Q: What does the study of adsorption in HSE06+D4 (starting from r²SCAN+rVV10's structures) give for the (1110) facet of ordered Mg0.2Hg0.8Te [No. 119]?
A: The CO adsorption energy (HSE06+D4) is -0.50 eV.